Computed values

* cubic Pt2ZrIn (No. 225): DFT (r2SCAN) magnetic moment 0.00 μB/formula unit